Simulation summary

zirconium hafnium aluminum carbide ZrHfAlC (space group P-3m1)
functional: MACE-MPA-0 (machine-learned potential)
bulk modulus: 137 GPa

Ti3TaN (space group Pm-3m)
functional: N12
bulk modulus: 188 GPa

barium bismuth oxide Ba10Bi4O3 (space group I4/mmm)
functional: r2SCAN+rVV10
bulk modulus: 39 GPa

europium lutetium oxide EuLu2O4 (space group Pnma)
functional: r2SCAN meta-GGA
bulk modulus: 135 GPa

europium copper zinc phosphide Eu3Cu2Zn2P4 (space group P-3m1)
functional: r2SCAN meta-GGA
bulk modulus: 76 GPa

Sr2CuH2Se4O12 (space group P-1)
functional: r2SCAN+rVV10
bulk modulus: 44 GPa

LaNi2Ga intermetallic (space group R-3m)
functional: r2SCAN meta-GGA
bulk modulus: 92 GPa

niobium aluminum carbide Nb3Al2C (space group P4132)
functional: r2SCAN meta-GGA
bulk modulus: 199 GPa

cerium iron cobalt phosphide Ce2FeCo3P4 (space group C222)
functional: GGA-PBEsol
bulk modulus: 131 GPa

Zr4VFe6Al intermetallic (space group P-3m1)
functional: GGA-PBEsol
bulk modulus: 169 GPa

calcium rhodium zinc phosphide Ca2Rh5ZnP2 (space group P4/mbm)
functional: r2SCAN meta-GGA
bulk modulus: 138 GPa

alpha-ZnC2O4·2H2O
functional: r2SCAN+rVV10
bulk modulus: 36 GPa

bismuth orthoborate (space group P21/c)
functional: r2SCAN meta-GGA
bulk modulus: 62 GPa

W (space group Im-3m)
functional: vdW-DF3-opt2
bulk modulus: 313 GPa
experiment: bulk modulus 323.2 GPa (bcc)

α-magnesium orthosilicate
functional: revPBE+D3
bulk modulus: 126 GPa
experiment: bulk modulus 128.2 GPa (forsterite, 298 K, adiabatic, Voigt-Reuss-Hill average)

NaPd2 intermetallic (space group Fd-3m)
functional: GGA-PBEsol
bulk modulus: 96 GPa

rubidium rhenium oxide Rb3ReO5 (space group P21)
functional: r2SCAN meta-GGA
bulk modulus: 27 GPa

RuIr4Ga5 (space group P4/mmm)
functional: r2SCAN meta-GGA
bulk modulus: 244 GPa

platinum silicide Pt5Si3 (space group Pbam)
functional: PET-OMAD-S (machine-learned potential)
bulk modulus: 199 GPa

Co8InO16P3F4 (space group P1)
functional: r2SCAN+U
bulk modulus: 118 GPa

YNbPd2Sn2 (space group Pmn21)
functional: r2SCAN meta-GGA
bulk modulus: 115 GPa

calcium lanthanum yttrium sulfide Ca2LaYS4 (space group P2/m)
functional: r2SCAN meta-GGA
bulk modulus: 74 GPa

MgNa2GeTe4 (space group I-4)
functional: r2SCAN meta-GGA
bulk modulus: 19 GPa

PtPdIn4 (space group P4/mmm)
functional: PET-OMat-S (machine-learned potential)
bulk modulus: 75 GPa

ZrNi4Pt (space group F-43m)
functional: r2SCAN meta-GGA
bulk modulus: 217 GPa

ZrRuSn intermetallic (space group P-62m)
functional: r2SCAN meta-GGA
bulk modulus: 163 GPa

AlLaAg2 (space group R-3m)
functional: r2SCAN meta-GGA
bulk modulus: 66 GPa

In2BAl2P5 (space group I-4m2)
functional: GGA-PBEsol
bulk modulus: 86 GPa

hafnium selenide Hf4Se (space group I-42d)
functional: r2SCAN meta-GGA
bulk modulus: 121 GPa

calcium zinc antimonide Ca5Zn2Sb (space group I4/mcm)
functional: r2SCAN meta-GGA
bulk modulus: 33 GPa

calcium scandium silver germanide Ca2ScAg4Ge3 (space group P-4m2)
functional: HSE06 hybrid DFT
bulk modulus: 66 GPa

AuLa4AsSe2 (space group P2/m)
functional: r2SCAN+rVV10
bulk modulus: 70 GPa